Computed values

| compound | space group | functional | remark | result |
|---|---|---|---|---|
| Fe6Pd5Ni | Immm | EAM (force field) | - | conventional cell volume (24 atoms) 314.2 Å³ |
| Fe3Pt8Ru | C2/m | SevenNet-l3i5 (machine-learned potential) | not the ground state; doubtful: it relaxed to a cell whose proportions differ from the given one's by over 8% | conventional cell volume (Z = 2) 347.5 Å³ |
| Bi4GeSnTe8 | C2/m | rev-vdW-DF2 | - | conventional cell volume 931.0 Å³; number of formula units Z 2 |
| NiPtSi2 | Pmc2_1 | CHGNet 0.3.0 (machine-learned potential) | - | conventional cell volume (Z = 2) 109.9 Å³ |
| GeSi5 | Pmma | DFT (PBEsol) | - | conventional cell volume (Z = 2) 246.6 Å³; volume per atom 20.55 Å³ |
| Fr5Br4I | Immm | PET-MAD-S 1.6+D3(BJ) (machine-learned potential) | doubtful: it relaxed to a cell whose proportions differ from the given one's by over 8% | conventional cell volume (20 atoms) 1024 Å³ |
| CaO5Te2 | Fmm2 | r2SCAN+rVV10 | - | conventional cell volume 464.3 Å³; number of atoms in the cell 32; volume per atom 14.51 Å³ |
| InSb | Cmcm | PET-MAD-S 1.6 (machine-learned potential) | - | conventional cell volume 684.5 Å³; number of atoms in the cell 24 |
| PtAuSn2 | P-3m1 | PET-OMAD-S (machine-learned potential) | - | conventional cell volume 84.40 Å³; number of atoms in the cell 4; volume per atom 21.10 Å³ |
| Nb3O9Sr2 | P4/mmm | r2SCAN meta-GGA | - | conventional cell volume 190.0 Å³; number of atoms in the cell 14 |
| As2BaCa2 | P-3m1 | r2SCAN meta-GGA | - | conventional cell volume 165.1 Å³; number of formula units Z 1 |
| YbMg4Cu | P-62m | r2SCAN meta-GGA | - | conventional cell volume (18 atoms) 398.0 Å³ |
| La2YIn3S6 | C2/m | r2SCAN meta-GGA | - | conventional cell volume 669.8 Å³; number of formula units Z 2; volume per atom 27.91 Å³ |
| PtPdCo2 | C2/m | EAM (force field) | - | conventional cell volume 104.1 Å³; number of formula units Z 2; volume per atom 13.01 Å³ |
| CoGaMnRh | F-43m | r2SCAN meta-GGA | - | conventional cell volume (16 atoms) 205.6 Å³; volume per atom 12.85 Å³ |
| CrPd3 | I4/mmm | r2SCAN meta-GGA | - | conventional cell volume 237.6 Å³; number of formula units Z 4 |
| BiNbO16Sc4Ti3 | P-1 | r2SCAN meta-GGA | - | conventional cell volume (50 atoms) 637.0 Å³ |
| Ir5Mo2Pd | Amm2 | DFT (PBEsol) | - | conventional cell volume 228.2 Å³; number of atoms in the cell 16 |
| C13H13O5PW | P-1 | r2SCAN+rVV10 | - | conventional cell volume (66 atoms) 691.0 Å³; volume per atom 10.47 Å³ |
| GaLi2 | Cmcm | PET-MAD-S 1.6 (machine-learned potential) | - | conventional cell volume (12 atoms) 184.0 Å³ |
| Zn2SnGeAs4 | Ama2 | DFT (PBEsol) | - | conventional cell volume 763.2 Å³; number of formula units Z 4 |
| Ag5BrCo2S4 | Imm2 | PET-OMat-S (machine-learned potential) | doubtful: it relaxed to a cell whose proportions differ from the given one's by over 8% | conventional cell volume (24 atoms) 460.5 Å³ |
| Ge2LaLuMg | Cmmm | SevenNet-l3i5 (machine-learned potential) | - | conventional cell volume 473.5 Å³; number of formula units Z 4; volume per atom 23.67 Å³ |
| CaGa2GePd | I4mm | r2SCAN meta-GGA | - | conventional cell volume (Z = 2) 191.5 Å³ |
| MgO2Zn | Pmmn | DFT (PBEsol) | - | conventional cell volume 76.27 Å³; number of formula units Z 2 |
| Au2Nb | P6/mmm | revTPSS | - | conventional cell volume 50.64 Å³; number of formula units Z 1; volume per atom 16.88 Å³ |
| AgCu4Ti | F-43m | r2SCAN-L | - | conventional cell volume (24 atoms) 322.6 Å³ |
| Ba3MnSb2O9 | C2/c | PBE+U | - | conventional cell volume 915.0 Å³; number of atoms in the cell 60; volume per atom 15.25 Å³ |
| AsBr2Pb4Sb | I-4m2 | DFT-LDA | - | conventional cell volume 489.5 Å³; number of atoms in the cell 16 |
| Mg3Pd2Pt | P4/mmm | DFT (PBEsol) | - | conventional cell volume 92.58 Å³; number of formula units Z 1 |
| Au4Ba2MgSi3 | P-4m2 | r2SCAN meta-GGA | - | conventional cell volume 219.1 Å³; number of formula units Z 1 |
| Br12CrCs4Sn | R-3m | DFT (PBEsol) | - | conventional cell volume (hexagonal axes) 1818 Å³; number of formula units Z 3 |